{"compound": "CaZnSbCl", "space_group": "No. 164", "system": "temperature: 300", "method": "Boltzmann equation in PET-MAD, on a structure that the potential relaxed and DFT didn't", "MLIP-BTE mean free path Λ50 at 50% thermal conductivity accumulation at room temperature [nm]": 30.0}